Simulation summary

DFT (PBEsol) gives the W-Co compound WCo3 [P4/mmm, no. 123] (remark: another spin order may be lower) a total spin moment of 3.54 μB/formula unit.
r2SCAN meta-GGA predicts that CoNbNiSi2Ti [Pmn2_1, no. 31] has a magnetic moment per formula unit of 0.00 μB.
DFT-LDA predicts that Ba3SrMn2O6 (barium strontium manganese oxide) [C2, no. 5] (remark: another spin order may be lower) has a magnetic moment of 6.87 μB/formula unit.
r2SCAN meta-GGA gives Ni3Al (trinickel aluminide) [Pmmn, no. 59] a magnetic moment of 0.00 μB/formula unit.
DFT-LDA predicts that ThFe2H2 (thorium iron hydride) [P6/mmm, no. 191] (remark: another spin order may be lower) has a magnetic moment of 2.30 μB per formula unit.
HSE06+D3 predicts that Sb2Se2Te [R-3m, no. 166] has a net magnetic moment of 0.00 μB/formula unit.
LAK gives La2MoN2O2 [P-6m2, no. 187] (remark: another spin order may be lower) a magnetic moment of 1.32 μB/formula unit.
HSE06 hybrid DFT predicts that MnIn2 [P4/mmm] (remark: other calculations of this phase find no net moment) has a total magnetic moment of 3.89 μB/formula unit.
r2SCAN meta-GGA gives ScRh3B (scandium rhodium boride) [Pm, no. 6] (remark: the magnetic order is undecided) a total magnetization of 0.1 μB per formula unit.